DFT results

We ran r2SCAN on orthorhombic CaAg intermetallic [Cmcm] and found that its volume of the unit cell (8 atoms) is 214.4 Å³.
When O3-sodium ferrite is calculated with r2SCAN+U, the volume of the unit cell (hexagonal axes, 12 atoms) is 127.4 Å³ and the volume per atom is 10.62 Å³.
We ran HSE06 on tetragonal Rb2AlH5 (rubidium aluminum hydride) [P4/mmm] and found that its volume of the unit cell is 139.4 Å³ and its number of formula units Z is 1.
When tetragonal ZrRu4Al3 intermetallic [P4/mmm] is calculated with r2SCAN+rVV10, the volume of the unit cell is 113.7 Å³, the number of atoms in the cell is 8 and the volume per atom is 14.21 Å³.
When tetragonal ScHfAs2 (scandium hafnium arsenide) [P4/mmm] is calculated with r2SCAN, the volume of the unit cell (Z = 1) is 79.64 Å³.
When RuPt3Ni2 [P3m1] is calculated with r2SCAN, the volume of the unit cell (Z = 1) is 82.69 Å³.
When rhombohedral Cs2NaCr3F12 (cesium sodium chromium fluoride) [R-3m] is calculated with PBE+U, the volume of the unit cell (hexagonal axes, Z = 3) is 916.4 Å³ and the volume per atom is 16.97 Å³.
We ran r2SCAN+U on trigonal PbFeNpO6 (lead iron neptunium oxide) [P-31c] and found that its volume of the unit cell (18 atoms) is 267.1 Å³.
When rhombohedral Ca3Co2O5 (calcium cobalt oxide) [R-3m] is calculated with r2SCAN+U, the volume of the unit cell (hexagonal axes) is 357.3 Å³ and the number of formula units Z is 3.
We ran PET-OMat-S (machine-learned potential) on orthorhombic HfZr2TiO8 (hafnium zirconium titanium oxide) [Pmm2] and found that its volume of the unit cell is 133.7 Å³ and its number of formula units Z is 1.
When trigonal Fe9Al2Pt intermetallic [P-3m1] is calculated with HSE06, the volume of the unit cell (Z = 1) is 157.2 Å³.
We ran r2SCAN on CrGa [I41/amd] (remark: not the ground state; doubtful) and found that its volume of the unit cell is 257.8 Å³ and its number of atoms in the cell is 16.